formula	space group	case	functional	result
CmSi2 (001) surface	I41/amd, tetragonal	terminated by Si over Cm	DFT (r2SCAN)	moment within spheres of topmost atoms (Cm) 6.83 μB
kotoite-type Ni3(BO3)2 (010) surface	-	terminated by O over a half layer of B, 2 O and 3 Ni	r²SCAN+U	moment within spheres of topmost atoms (Ni) 1.61 μB
La2Cu2O5	Pbam	(110) surface, ending in half a plane of O over La	DFT (r2SCAN)	moment within spheres of topmost atoms (Cu) 0.46 μB
V6O13	Fmmm	(012) surface, ending in VO over O and VO	DFT (r2SCAN)	moment within spheres of topmost atoms (V) 0.73 μB
Mn2TaAl (110) surface	Fm-3m, cubic	terminated by Mn2TaAl over Mn2TaAl	DFT (r2SCAN)	moment within spheres of topmost atoms (Mn) 3.48 μB; moment within spheres of topmost atoms (Ta) 0.89 μB
K2RuCl6 (11-1) surface	C2/m, monoclinic	terminated by KCl2 over Cl	r²SCAN+rVV10	moment within spheres of topmost atoms (Ru) 1.33 μB
BiMnVO5 (113) surface	P-1, triclinic	terminated by Bi0.5O (out of BiMnVO5) over a half layer of BiMnVO5, Bi0.5MnVO4 (out of BiMnVO5) and BiMnVO5	r²SCAN+U	moment within spheres of topmost atoms (Mn) 4.12 μB
Mn2VAl	Fm-3m	(110) surface, ending in Mn2VAl over Mn2VAl	DFT (r2SCAN)	moment within spheres of topmost atoms (Mn) 3.71 μB; moment within spheres of topmost atoms (V) 2.19 μB
WMo2O6 (001) surface	P42/mnm, tetragonal	terminated by Mo over 2 O	r²SCAN+U	moment within spheres of topmost atoms (Mo) 1.47 μB
MnPt3Se8 (0001) surface	R-3m, rhombohedral	terminated by 4 Se over MnPt3	r²SCAN+rVV10	moment within spheres of topmost atoms (Mn) 3.27 μB
LaFeRhGe2 (001) surface	I-4m2, tetragonal	terminated by a half layer of La over Ge	DFT (r2SCAN)	moment within spheres of topmost atoms (Fe) 2.62 μB